MnNb2Se6 (space group C2/m, no. 12) | r2SCAN+rVV10 | shortest interatomic distance between layers 3.54 Å
F4Tl2V (space group I4/mmm, no. 139) | r2SCAN+U shifted to the HSE06 gap | ordinary refractive index at 589 nm 1.95 | n_c(589 nm) 1.98
Cs2F4InK (space group Cm, no. 8) | DFT-r2SCAN | elastic Debye temperature θ_D 140.3 K
Ag2SeSiTe2 (space group Cmc21, no. 36), +0.8% biaxial strain in the (100) plane | DFT-r2SCAN | volume 28.6 Å^3/atom
Br3HoSm (space group C2/m, no. 12) | r2SCAN+rVV10 | effective mass of electrons 1.70 m_e
TiNiRuRh (space group Pmmm) | DFT-r2SCAN | K_0 244 GPa
Bi4F13K (space group I-4, no. 82) | r2SCAN + spin-orbit coupling | spin splitting ΔE_VB 3 meV | magnitude of the conduction-band spin splitting 22 meV
La2MgO6Sn (space group R-3, no. 148) | DFT-HSE06 | minimum optical phonon frequency ω_min at the Γ point (imaginary modes negative) -40.03 1/cm
CrO6Sc3 (space group R-3, no. 148) | DFT-HSE06 | electronic dielectric constant 4.13 | refractive index 2.03 | birefringence δ 0.021 | sub-gap reflectivity R 0.116 | electronic polarizability α_e 13.8 Å³ per formula unit
Cu2HgS4Sn (space group Pmn21, no. 31) | HSE06 + spin-orbit coupling | σ/τ (undoped, 600 K) 0.0032 ×10¹⁸ per Ω m s | σ/τ (undoped, 900 K) 0.065 ×10¹⁸ per Ω m s
Ag6Al6MoTi2W (space group Fmmm, no. 69) | DFT-PBEsol | longest center-to-vertex distance in the Al coordination polyhedron 2.910 Å
Mn2PbTe8Y (space group P4mm, no. 99) | r2SCAN+rVV10 | density 6.26 g/cm3 | ΔE vs. competing phases 71 meV/atom | E_coh 3.44 eV per atom | DOS at E_F 0.42 per eV per atom
CaCl2-type calcium dibromide (space group Pnnm, no. 58), electron carriers | r2SCAN + spin-orbit coupling | absolute Seebeck coefficient S(T = 300 K) at doping level N = 1e+18 cm⁻³ -477 μV/K | absolute Seebeck coefficient S(T = 300 K) at doping level N = 1e+19 cm⁻³ -283 μV/K | absolute Seebeck coefficient S(T = 300 K) at doping level N = 1e+20 cm⁻³ -116 μV/K | absolute Seebeck coefficient S(T = 300 K) at doping level N = 1e+21 cm⁻³ -65 μV/K
NbO6Si2 (space group P-31m, no. 162), +0.75% uniaxial strain along [0001] | DFT-PBEsol | volume 9.2 Å^3/atom
GaCl2 (space group Pnna) | r2SCAN+rVV10 | mean atoms-in-molecules (AIM) charge on Ga 1.22 e | mean atoms-in-molecules (AIM) charge on Cl -0.61 e
Ta3Co2Au2 (space group I4/mmm) | DFT-r2SCAN | K_0 195 GPa
NNi6Zn2 (space group P4/mmm, no. 123) | SG4 | density of electronic states g(E) within roughly 0.2 eV on either side of the Fermi level 0.729 states/eV per atom
AsCoNaO4 (space group R-3, no. 148) | DFT-HSE06 | maximum magnitude of the atomic-sphere moment μ(Co) 2.63 Bohr magnetons
K2S2O7 (potassium pyrosulphate) (space group C2/c, no. 15) | DFT-r2SCAN | electron polaron coupling constant α 4.26 | electron polaron stabilization energy 170 meV | electron polaron effective mass 1.7 m_e | Fröhlich coupling constant α for holes 25.3 | mean polar LO phonon energy 38 meV
Mn2RhV3 (space group P4/mmm, no. 123) | r2SCAN + spin-orbit coupling | magnetocrystalline anisotropy coefficient -0.49 MJ/m³ | E_MCA -0.050 meV per magnetic atom | spin part of the magnetisation 0.11 T
CaLaY2As4 (space group P2/m) | r2SCAN+rVV10 | mean atoms-in-molecules (AIM) charge on Ca 1.43 e | mean atoms-in-molecules (AIM) charge on La 1.66 e | mean atoms-in-molecules (AIM) charge on Y 1.82 e | mean atoms-in-molecules (AIM) charge on As -1.68 e
WReC2 (space group R-3m) | DFT-r2SCAN | shear modulus 183 GPa | Young modulus 464 GPa
Co5Si (space group Pmmn, no. 59), (001) face | DFT-r2SCAN | surface energy σ 2.13 J/m²
GeIn2Sr5 (space group I4/mcm, no. 140) | DFT-r2SCAN | enthalpy of formation -0.46 eV per atom